Simulation summary

Calculations on V$_3$IrN (R$\bar{3}$c) with r2SCAN yield a volume of 11.8 Å³/atom.